DFT results

Fe₂Pt₉Zn (space group P4/mmm, tetragonal) was studied in r2SCAN meta-GGA, where its largest sphere-integrated spin magnetic moment equals 3.59 μB.